When a ScPt contact to O-terminated diamond (001) is calculated with r2SCAN, the interfacial energy is -6.06 J m-2.

We ran r2SCAN on hexagonal PdNdAs [P6<sub>3</sub>/mmc, #194] and found that its λ<sub>ep</sub> is 0.30, its share of the total EPC constant due to the three lowest-frequency phonon branches is 24 %, its superconducting transition temperature neglecting 4f magnetic moments is 0.00 K, its superconducting transition temperature from an anisotropic calculation without 4f moments is 0.00 K, its electronic specific heat coefficient γ including electron-phonon enhancement is 2.7 mJ/(K² mol of formula units) and its N_↑(E<sub>F</sub>) + N_↓(E<sub>F</sub>) is 0.30 per eV per atom.

We ran r2SCAN on Al2Ge2O7 [C2/c] (at 300 K) and found that its lattice component of thermal conductivity (κ<sub>l</sub>) is 12 W/(m·K), its lattice contribution to thermal conductivity in the isotopically pure limit is 12 W/(m·K), its κ<sub>lat</sub> (grain size 100 nm) is 6.4 W/(m·K), its lattice component of thermal diffusivity is 5.0 mm²/s, its isochoric heat capacity Cv is 2.42 MJ/(m³ K) and its heat-capacity-weighted mean anharmonic linewidth relative to frequency (%) is 1.3.

We ran r2SCAN+rVV10 on the (0001) surface of K6Na3AlSb4 [P63/mmc] (ending in half a plane of Sb over 3 K) and found that its mean of the two principal surface stresses (tension positive) is 0.1 N/m.

We ran r2SCAN on zirconium carbosulfide MAX phase and found that its N(E<sub>F</sub>) is 0.18 per eV per atom.

We ran r2SCAN+U and PBEsol+U on Bi3FeO7 [P21] and found that its maximum thickness-shear-mode (TSM) coupling coefficient k² is 1.3 %, its largest thin-film piezoelectric coefficient e<sub>31</sub>,f is 0.39 C/m2 and its maximum energy harvesting figure of merit is 0.55 GPa.

We ran r2SCAN+U on monoclinic CoZnP<sub>2</sub>O<sub>7</sub> [C2, #5] and found that its distance to the convex hull is 12 meV per atom and its theoretical density is 4.17 g/cm^3.

When monoclinic Bi<sub>3</sub>Ag<sub>2</sub>LiS<sub>6</sub> [C2/m, #12] is calculated with HSE06, the calculated minimum vertical gap between the valence and conduction bands is 1.88 eV, the calculated SOC-corrected band gap is 0.75 eV and the calculated SOC-corrected minimum direct gap is 1.35 eV.

In the lab, MnAl2O4 (Fd-3m) shows an ordered moment of 3.58 μB (spinel, for Mn, 4.2 K, tetrahedral site, inversion 0.042, not corrected for inversion, neutron diffraction). We ran SCAN on MnAl2O4 spinel [Fd-3m] and found that its largest atomic magnetic moment is 3.94 μB, its magnetisation μ<sub>0M</sub> is 0.00 T and its energy by which FM order is favored over the best competing order is -45 meV per magnetic atom.

We ran the study of a defect (r2SCAN, against HSE06's band edges) on the point defect Pb<sub>Al</sub> in orthorhombic Al<sub>2</sub>Sr<sub>2</sub>O<sub>5</sub> [Ima2, #46] and found that its ΔE<sub>f</sub> of the defect at midgap under optimal growth conditions for its formation is 0.41 eV.

We ran HSE06 on La8OsV7O32 [P1] and found that its calculated VBM–CBM gap is 2.34 eV.

When the point defect Hf<sub>Ca</sub> in orthorhombic SnAg<sub>2</sub>Ca [Pmmn, #59] (1 out of 8) is calculated with PBEsol, the a is 4.902 Å, the cell length b is 6.643 Å, the lattice parameter c is 5.073 Å, the average distance from the dopant site to its 12 nearest neighbors is 3.024 Å and the atomic volume change ΔΩ/Ω<sub>0</sub> is -2.292 %.